crystal  space group  system  functional  net spin moment of the cell [μB]  largest spin moment on one atom [μB]
orthorhombic PrOI (praseodymium oxide iodide)  Cmme  Br replacing I, substitution level 1/8  HSE06+D3(BJ)  0.000  1.902
trigonal AcHgO$_6$I  P312  neutral I interstitial, supercell size: 27 atoms  PBEsol  1  0.416